Calculated properties

formula	space group	method	remark	magnetic moment [μB/formula unit]
AuCuV2Te4	P-6m2	AM05	another spin order may be lower	4.13
Cr4Fe8Al3Ga	P-43m	DFT (r2SCAN)	another spin order may be lower	30.06
Mn3P	I4mm	DFT (r2SCAN)	-	0.00
Pr3Ru3I	R-3m	DFT (r2SCAN)	4f moments left out; the magnetic order is undecided	2.37
Ti3Ru6AlSi2	Immm	DFT (r2SCAN)	-	0.00
Ba2NiWO6	Fm-3m	B3LYP	in its own antiferromagnetic order	0.00
TiPd2	I4/mmm	DFT (r2SCAN)	-	0.00
Ni3Pd3InSn	Pmm2	DFT (PBEsol)	another spin order may be lower	1.42
FeZrF7	Fddd	r2SCAN+U+rVV10	-	0.00
AgTaSiO5	C2/c	hybrid DFT (HSE06)	-	0.00
zinc-blende AlP	F-43m	hybrid DFT (HSE06)	-	0.00
Co5IrNi3	P31m	AM05	another spin order may be lower	9.91